Computed values

formula & symmetry & theory & result \\
\hline
MnP-type iron monophosphide & - & DFT (PBE) & unit cell volume 90.77 Å³; number of atoms in the cell 8 \\
Cu₅Co & Pm, #6 & DFT (PBEsol) & unit-cell volume 66.98 Å³; number of formula units Z 1 \\
Ag₂IBr & Amm2, #38 & PET-MAD-S 1.6 (machine-learned potential) & cell volume (8 atoms) 224.2 Å³; volume per atom 28.03 Å³ \\
lanarkite (monobasic lead sulfate) & - & r2SCAN meta-GGA & conventional cell volume (Z = 4) 503.4 Å³ \\
Y2CSe & R-3m & rev-vdW-DF2 & conventional cell volume (hexagonal axes, 12 atoms) 238.8 Å³ \\
Y₃Sb₂Te & Immm, #71 & r2SCAN+rVV10 & cell volume (Z = 2) 352.2 Å³ \\
AlBNSb & P-6m2 & PBE+D3(BJ) & volume of the conventional unit cell 76.55 Å³; number of formula units Z 1 \\
BaMg2LaNi & P4/mmm & AM05 & volume of the unit cell 140.6 Å³; number of formula units Z 1; volume per atom 28.13 Å³ \\
A15 PdV₃ & - & DFT (PBEsol) & unit cell volume (Z = 2) 107.2 Å³ \\
rock-salt sodium chloride & Fm-3m, #225 & DFT (PBE) & unit cell volume 183.7 Å³; number of atoms in the cell 8 \\
cubic boron antimonide & - & DFT (PBEsol) & unit-cell volume (Z = 4) 142.3 Å³ \\
Ga₆Se₇ & P2₁/m, #11 & r2SCAN meta-GGA & volume of the conventional unit cell 629.2 Å³; number of atoms in the cell 26 \\